DFT results

Crystal  Symmetry  Case  Theory  Result
(XeF2)(N2O4)  P-1  (01-1) surface  r²SCAN+rVV10  surface energy per unit area 0.16 J/m²
B4C4Nb5Ta2  Immm  (001)-oriented surface  RPBE  hydrogen adsorption energy calculated with the RPBE functional 0.34 eV